First-principles data

- GeSSe in Pmm2, sheet, 3 layers: HSE06+D3 cleavage energy E$_{cl}$ 0.2 J m⁻²
- Zr$_{2}$TiPdTe$_{8}$ in Pm, 2D sheet, 1L: rVV10 cleavage energy E$_{cl}$ 0.4 J m⁻²